[DFT-r2SCAN] rhombohedral Ir3AlBa2O12 (R-3m): formation energy relative to the convex hull = 77 meV/atom, crystal binding energy relative to isolated atoms = 5.16 eV atom⁻¹, DOS(EF) = 0.11 per eV per atom, unrenormalised electronic heat capacity coefficient = 4.5 mJ/(mol K²), crystallographic density Dx = 7.24 g/cc, formation energy per atom including spin-orbit coupling = -1.666 eV atom⁻¹
[DFT-r2SCAN] Hf2Pd3Zn (P4mm): formation energy relative to the convex hull = 0.0 meV/atom, crystal binding energy relative to isolated atoms = 5.15 eV atom⁻¹, DOS(EF) = 0.38 per eV per atom, unrenormalised electronic heat capacity coefficient = 5.34 mJ/(mol K²), crystallographic density Dx = 12.24 g/cc, formation energy per atom including spin-orbit coupling = -0.732 eV atom⁻¹
[r2SCAN+rVV10] monoclinic NpSe3 (P2_1/m): formation energy relative to the convex hull = 14 meV/atom, crystal binding energy relative to isolated atoms = 4.49 eV atom⁻¹, DOS(EF) = 0.10 per eV per atom, unrenormalised electronic heat capacity coefficient = 0.96 mJ/(mol K²), crystallographic density Dx = 7.26 g/cc, formation energy per atom including spin-orbit coupling = -1.224 eV atom⁻¹
[DFT-r2SCAN] tetragonal Co2ScB2 (I4/mmm): formation energy relative to the convex hull = 0.0 meV/atom, crystal binding energy relative to isolated atoms = 5.73 eV atom⁻¹, DOS(EF) = 0.36 per eV per atom, unrenormalised electronic heat capacity coefficient = 4.25 mJ/(mol K²), crystallographic density Dx = 6.07 g/cc
[r2SCAN+rVV10] Ba3YInS6 (R-3c): vibrational entropy S_vib at T = 50 K = 45 J/(mol K), vibrational entropy S_vib at T = 100 K = 136 J/(mol K), vibrational entropy S_vib at T = 200 K = 284 J/(mol K), vibrational entropy S_vib at T = 298 K = 384 J/(mol K), vibrational entropy S_vib at T = 600 K = 570 J/(mol K), vibrational entropy S_vib at T = 1000 K = 708 J/(mol K)
[r2SCAN+rVV10] monoclinic Hf2RbBr9 (P2/c): vibrational entropy S_vib at T = 50 K = 132 J/(mol K), vibrational entropy S_vib at T = 100 K = 272 J/(mol K), vibrational entropy S_vib at T = 200 K = 455 J/(mol K), vibrational entropy S_vib at T = 298 K = 569 J/(mol K), vibrational entropy S_vib at T = 600 K = 775 J/(mol K), vibrational entropy S_vib at T = 1000 K = 928 J/(mol K)
[DFT-r2SCAN] Ca2Au3In5 (Cmc21): formation energy relative to the convex hull = 0.0 meV/atom, crystal binding energy relative to isolated atoms = 3.23 eV atom⁻¹, DOS(EF) = 0.40 per eV per atom, unrenormalised electronic heat capacity coefficient = 9.4 mJ/(mol K²), crystallographic density Dx = 8.90 g/cc, formation energy per atom including spin-orbit coupling = -0.599 eV atom⁻¹
[DFT-r2SCAN] MgAu6In (Amm2): formation energy relative to the convex hull = 16 meV/atom, crystal binding energy relative to isolated atoms = 3.34 eV atom⁻¹, DOS(EF) = 0.30 per eV per atom, unrenormalised electronic heat capacity coefficient = 5.60 mJ/(mol K²), crystallographic density Dx = 15.37 g/cc, formation energy per atom including spin-orbit coupling = -0.266 eV atom⁻¹
[DFT-r2SCAN] orthorhombic Ga2In3Sr3 (Cmcm): formation energy relative to the convex hull = 28 meV/atom, crystal binding energy relative to isolated atoms = 2.85 eV atom⁻¹, DOS(EF) = 0.25 per eV per atom, unrenormalised electronic heat capacity coefficient = 4.80 mJ/(mol K²), crystallographic density Dx = 5.38 g/cc
[PBEsol+DMFT] monoclinic AgNiO2 (silver nickelate) (C2/c), (001)-oriented surface, 7.4 Å slab: γel = 18.584 mJ/(mol K²)
[PET-OMAD-S (machine-learned potential)] cubic AlCuRuNb (F-43m): softest optical mode frequency at q = 0 (negative if unstable) = 115.2 cm^-1, linear CTE α_avg (300 K) = 12.07 ppm/K, macroscopic Grüneisen parameter at 300 K = 2.391, heat capacity at 300 K under constant pressure = 95.64 J/(mol K), absolute entropy at 298.15 K = 136.48 J/(mol K)
[DFT-r2SCAN] tetragonal Ru5VSc2Si2 (P4/mbm): formation energy relative to the convex hull = 0.0 meV/atom, crystal binding energy relative to isolated atoms = 6.06 eV atom⁻¹, DOS(EF) = 0.45 per eV per atom, unrenormalised electronic heat capacity coefficient = 10.6 mJ/(mol K²), crystallographic density Dx = 7.94 g/cc
[DFT-r2SCAN] Sc3HfRu4 (R-3m): formation energy relative to the convex hull = 0.0 meV/atom, crystal binding energy relative to isolated atoms = 6.12 eV atom⁻¹, DOS(EF) = 0.62 per eV per atom, unrenormalised electronic heat capacity coefficient = 11.76 mJ/(mol K²), crystallographic density Dx = 9.09 g/cc, formation energy per atom including spin-orbit coupling = -0.666 eV atom⁻¹
[a learned potential, harmonic, at constant volume, without any electrons' part, on a structure that the potential relaxed and DFT didn't] Gd2InSbO7 (Imma): harmonic vibrational heat capacity at T = 298 K using a machine-learning force field (MLFF) = 213 J/(mol K)
[DFT-r2SCAN] rhombohedral Pt3Mg2Ge2 (R3m): formation energy relative to the convex hull = 118 meV/atom, crystal binding energy relative to isolated atoms = 4.63 eV atom⁻¹, DOS(EF) = 0.61 per eV per atom, unrenormalised electronic heat capacity coefficient = 10.15 mJ/(mol K²), crystallographic density Dx = 11.13 g/cc, formation energy per atom including spin-orbit coupling = -0.566 eV atom⁻¹
[DFT-PBEsol] orthorhombic Ga4PAs2Sb (Pmm2): softest optical mode frequency at q = 0 (negative if unstable) = 55.80 cm^-1, linear CTE α_avg (300 K) = 6.040 ppm/K, macroscopic Grüneisen parameter at 300 K = 0.738, heat capacity at 300 K under constant pressure = 185.52 J/(mol K), absolute entropy at 298.15 K = 263.36 J/(mol K)
[DFT-r2SCAN] Gd2Bi2O7 (Fd-3m): formation energy relative to the convex hull = 117 meV/atom, crystal binding energy relative to isolated atoms = 5.18 eV atom⁻¹, DOS(EF) = 0.49 per eV per atom, unrenormalised electronic heat capacity coefficient = 12.8 mJ/(mol K²), crystallographic density Dx = 8.65 g/cc, formation energy per atom including spin-orbit coupling = -2.135 eV atom⁻¹
[DFT-r2SCAN] tetragonal PdLi2F6 (P4_2/mnm): constant-volume heat capacity at 50 K = 25.2 J/(mol K), constant-volume heat capacity at 100 K = 74.7 J/(mol K), constant-volume heat capacity at 200 K = 145.8 J/(mol K), constant-volume heat capacity at 298 K = 180.0 J/(mol K), constant-volume heat capacity at 600 K = 211.5 J/(mol K), constant-volume heat capacity at 1000 K = 219.6 J/(mol K)
[DFT-r2SCAN] tetragonal Ga2Pt4Ca (P4_2/mnm): formation energy relative to the convex hull = 29 meV/atom, crystal binding energy relative to isolated atoms = 5.18 eV atom⁻¹, DOS(EF) = 0.37 per eV per atom, unrenormalised electronic heat capacity coefficient = 6.09 mJ/(mol K²), crystallographic density Dx = 13.24 g/cc, formation energy per atom including spin-orbit coupling = -0.797 eV atom⁻¹
[PBEsol+DMFT] tetragonal Al3CuRu(110) surface (I4mm), 4.4 Å slab: γel = 7.620 mJ/(mol K²)
[DFT-r2SCAN] orthorhombic NiSmGe3 (Cmmm): formation energy relative to the convex hull = 0.0 meV/atom, DOS(EF) = 0.26 per eV per atom, unrenormalised electronic heat capacity coefficient = 3.00 mJ/(mol K²), crystallographic density Dx = 7.75 g/cc
[DFT-r2SCAN] Mg5Rh6Ga (Immm): formation energy relative to the convex hull = 0.0 meV/atom, crystal binding energy relative to isolated atoms = 4.23 eV atom⁻¹, DOS(EF) = 0.41 per eV per atom, unrenormalised electronic heat capacity coefficient = 11.6 mJ/(mol K²), crystallographic density Dx = 7.73 g/cc
[r2SCAN+rVV10] tetragonal MgRbP (P4/nmm): vibrational entropy S_vib at T = 50 K = 12.6 J/(mol K), vibrational entropy S_vib at T = 100 K = 35.1 J/(mol K), vibrational entropy S_vib at T = 200 K = 73.2 J/(mol K), vibrational entropy S_vib at T = 298 K = 99.9 J/(mol K), vibrational entropy S_vib at T = 600 K = 150.0 J/(mol K), vibrational entropy S_vib at T = 1000 K = 187.8 J/(mol K)
[r2SCAN+rVV10] K2P3 (Fmmm): constant-volume heat capacity at 50 K = 42.0 J/(mol K), constant-volume heat capacity at 100 K = 76.5 J/(mol K), constant-volume heat capacity at 200 K = 103.0 J/(mol K), constant-volume heat capacity at 298 K = 113.0 J/(mol K), constant-volume heat capacity at 600 K = 121.5 J/(mol K), constant-volume heat capacity at 1000 K = 123.5 J/(mol K)